When p-type transport in chalcopyrite BeSiAs2 is calculated with HSE06 + SOC, the highest power factor over relaxation time (with a coefficient of at least 100 microvolt per K, 300 K) is 7.5 ×10¹⁰ W/(m K² s) and the highest power factor over relaxation time (with a coefficient of at least 100 microvolt per K, 600 K) is 30 ×10¹⁰ W/(m K² s).
When holes in ZnBeS2 (Pmc21) is calculated with HSE06 + SOC, the highest power factor over relaxation time (300 K) is 5.9 ×10¹⁰ W/(m K² s), the highest power factor over relaxation time (600 K) is 22 ×10¹⁰ W/(m K² s) and the highest power factor over relaxation time (900 K) is 45 ×10¹⁰ W/(m K² s).
When p-type transport in Mo2GaLiO8 (P-1) is calculated with HSE06 + SOC (remark: The holes are so heavy that they may hop rather than move in bands, which the calculation assumes), the highest power factor over relaxation time (300 K) is 3.6 ×10¹⁰ W/(m K² s), the highest power factor over relaxation time (600 K) is 5.3 ×10¹⁰ W/(m K² s) and the highest power factor over relaxation time (900 K) is 6.4 ×10¹⁰ W/(m K² s).
We ran HSE06 + SOC on p-type transport in HgNa2O2 (I4/mmm) and found that its highest power factor over relaxation time (300 K) is 25 ×10¹⁰ W/(m K² s), its highest power factor over relaxation time (600 K) is 44 ×10¹⁰ W/(m K² s) and its highest power factor over relaxation time (900 K) is 51 ×10¹⁰ W/(m K² s).
When CB electrons in KLaS2 (potassium lanthanum sulfide) (R-3m) is calculated with HSE06 + SOC, the highest power factor over relaxation time (300 K) is 12 ×10¹⁰ W/(m K² s), the highest power factor over relaxation time (600 K) is 33 ×10¹⁰ W/(m K² s) and the highest power factor over relaxation time (900 K) is 56 ×10¹⁰ W/(m K² s).
We ran HSE06 + SOC on CB electrons in delafossite copper(I) aluminate (R-3m) and found that its highest power factor over relaxation time (with a coefficient of at least 100 microvolt per K, 300 K) is 4.3 ×10¹⁰ W/(m K² s).
When electrons in AuNb(PO4)2 (C2/m) is calculated with HSE06 + SOC, the highest power factor over relaxation time (with a coefficient of at least 100 microvolt per K, 300 K) is 6.3 ×10¹⁰ W/(m K² s).
When holes in LaAuO3 (Pbcm) is calculated with r2SCAN + SOC, the highest power factor over relaxation time (300 K) is 21 ×10¹⁰ W/(m K² s), the highest power factor over relaxation time (600 K) is 26 ×10¹⁰ W/(m K² s) and the highest power factor over relaxation time (900 K) is 27 ×10¹⁰ W/(m K² s).